We ran HSE06 on rock-salt NSc (-3% biaxial strain in the (110) plane) and found that its computed band gap is 0.63 eV. Experiment gives unstrained NSc (Fm-3m) a band gap of 0.9 eV.